Simulation summary

formula  space group  system  functional  calculated band gap [eV]
YSiTe₃  P3̄1m, trigonal  -  HSE06+D3  1.12
ordered Mg₀.₁₂₅Zn₀.₈₇₅O  Cm, monoclinic  -  HSE  2.82
KNi3(PO4)(P2O7)  P21/c  -  HSE  5.41
CdLi₂SiSe₄  I4̄, tetragonal  uniaxially strained by -0.8% along [100]  r²SCAN  2.94
ordered MgSn₀.₅Ge₀.₅P₂  I4̄, tetragonal  -  HSE  2.24
Ba2Al4Ge3Si  P-4m2  -  HSE  0.00
ZnN₄H₈Cl₂  C2/m, monoclinic  -  HSE  6.38
Ru₃O₃F₈  P4/mcc, tetragonal  -  HSE  1.92
ZnAg₂SiS₂Se₂  Fmm2, orthorhombic  -  HSE  1.60
K3In2Bi2  Immm  -  r2SCAN+rVV10  0.00
ordered Rb₀.₂₅Na₀.₇₅CaBr₃  Im3̄, cubic  -  HSE  5.68
Sn₂Au₇C  P4₂/mmc, tetragonal  -  r²SCAN  0.00